r2SCAN predicts that CdRu2O6 in P-31m, #162 has a nearest neighbours (Ru–O) of 1.94 Å and a nearest neighbours (Cd–O) of 2.31 Å.
r2SCAN gives La2Pd4InGa3 in P-4m2, #115 a quadrupole coupling size (In) of 97.5 MHz and a highest NQR line (In) of 16.3 MHz.
r2SCAN+rVV10 shifted to the HSE06 gap gives UTe4Br5 in P-1, #2 a calculated onset above band gap of 0.12 eV, an onset of direct absorption at 10 per μm of 2.76 eV, a direct absorption at 589 nm of 1.8 per μm and an efficiency of an ideal solar cell 0.5 μm thick by direct absorption of 20.2 %.
r2SCAN predicts that the (10-10) surface of Ta4GaC3 in P63/mmc has a work function of 3.74 eV.